DFT results

monoclinic Cs₃Sr₂NpO₆ (C2/m, #12) by r²SCAN → effective density of valence states at 300 K 6.7e+20 per cm³, distance to the next valence band of its spin 0.47 eV, distance to the valence top of the other spin 2.00 eV
LiPa2UO8 (F222) by r²SCAN → effective density of valence states at 300 K 8.6e+20 per cm³, distance to the next valence band of its spin 1.82 eV, distance to the valence top of the other spin 1.87 eV
triclinic C₂₀H₂₈N₄NiO₁₄ (P1̄, #2) by r2SCAN+rVV10 → effective density of valence states at 300 K 5.4e+20 per cm³, distance to the next valence band of its spin 0.10 eV, distance to the valence top of the other spin 0.05 eV
C20H28Cu3N4O16 (P-1) by r2SCAN+rVV10 → effective density of valence states at 300 K 3e+20 per cm³, distance to the next valence band of its spin 0.18 eV, distance to the valence top of the other spin 0.34 eV